[HSE06+D3] C10H6Te2 (space group P-1, no. 2): electron effective mass = 1.78 m₀
[r2SCAN meta-GGA] Ga2Al2AsSb3 (space group C2, no. 5): electron effective mass = 0.16 m₀
[HSE06 hybrid DFT] LiInS (space group Cmcm, no. 63): electron effective mass = 0.13 m₀
[r2SCAN meta-GGA] Rb2TlGaF6 (space group Fm-3m, no. 225): electron effective mass = 0.80 m₀
[r2SCAN+rVV10] β-SbBr3: electron effective mass = 1.00 m₀
[r2SCAN meta-GGA] BaSr2O3 (space group Immm, no. 71): electron effective mass = 0.53 m₀
[r2SCAN+rVV10] CuSbF5 (space group C2/c): electron effective mass = 16.00 m₀
[rVV10] C5H5N3S (space group P-1): electron effective mass = 2.40 m₀
[r2SCAN meta-GGA] Hf2O(AsO4)2 (space group C2/m, no. 12): electron effective mass = 0.63 m₀
[HSE06 hybrid DFT] C4H10Cl2N10Zn (space group C2/c, no. 15) (remark: doubtful): electron effective mass = 9.11 m₀
[r2SCAN meta-GGA] SrTh(CN2)3 (space group R3, no. 146): electron effective mass = 1.60 m₀
[AM05] BaAsO3 (space group Fm-3m, no. 225): electron effective mass = 0.26 m₀
[r2SCAN+D4] Sr5SSe4 (space group I4/mmm, no. 139) (remark: doubtful): electron effective mass = 0.40 m₀
[r2SCAN+rVV10] C12H18N2Zn (space group P-1, no. 2): electron effective mass = 7.60 m₀
[r2SCAN+rVV10] TlGdS2 (space group R-3m): electron effective mass = 1.40 m₀
[DFT (PBEsol)] Tl2Ag2SeS (space group P21/m), 2 + 2 superlattice (remark: doubtful: the gap is so narrow that the bands may be inverted): electron effective mass = 0.13 m₀
[r2SCAN meta-GGA] TlP4N7 (space group Pmn21): electron effective mass = 1.00 m₀
[r2SCAN meta-GGA] ScRhO3 (space group Cmcm, no. 63): electron effective mass = 1.10 m₀
[r2SCAN+rVV10] Be3ZnS3Te (space group R3m, no. 160): electron effective mass = 0.35 m₀
[r2SCAN meta-GGA] Cu2(PO4)F (space group C2/c, no. 15): electron effective mass = 24.00 m₀
[r2SCAN+U] delafossite CuCrO2: electron effective mass = 0.99 m₀
[r2SCAN+U] AlCrV2O6 (space group R3, no. 146): electron effective mass = 4.00 m₀
[DFT-LDA] Mg2HfZrN4 (space group P2/m) (remark: doubtful): electron effective mass = 0.32 m₀
[DFT (PBEsol)] Hf3Si3N8 (space group R3, no. 146), under biaxial strain of +3% in the (0001) plane (remark: doubtful): electron effective mass = 1.83 m₀